Computed values

Within HSE06+D3(BJ), Al3Se2S (P3m1) is found to have a volume of the unit cell (12 atoms) of 272.5 Å³.
Within SevenNet-l3i5 (machine-learned potential), PdNi (P-6m2) is found to have a volume of the unit cell of 26.80 Å³ and a number of formula units Z of 1.
SrCaYAgSe4 (P2/m) was studied in SevenNet-l3i5 (machine-learned potential), where its volume of the unit cell (Z = 1) equals 213.9 Å³.
Pb2HgSnSe4 (P2/m) was studied in rVV10, where its volume of the unit cell equals 229.5 Å³ and its number of formula units Z equals 1.
zinc-blende BeS (F-43m) was studied in PBEsol, where its volume of the unit cell equals 113.1 Å³ and its number of formula units Z equals 4.
LiNiO2 (C2/m) was studied in r2SCAN, where its volume of the unit cell (Z = 2) equals 66.56 Å³ and its volume per atom equals 8.320 Å³.
Ge4SSeTe2 (Pm) was studied in rev-vdW-DF2, where its volume of the unit cell equals 202.8 Å³ and its number of formula units Z equals 1.
Within rVV10, CsBa2SnS4Cl (P21/c) is found to have a volume of the unit cell of 1127 Å³ and a number of atoms in the cell of 36.